Calculated properties

Formula	Space group	Method	Incompressibility [GPa]
tetragonal BaCaBi	P4/nmm	PET-OMat-S (machine-learned potential)	22